Ni₃SnO₅ (P2₁/c, monoclinic) / r²SCAN+U+rVV10 / cell volume V (72 atoms): 735.8 Å³ / volume per atom: 10.22 Å³
CoAl3O6 (R3) / r²SCAN+U / cell volume V (hexagonal axes, 30 atoms): 255.6 Å³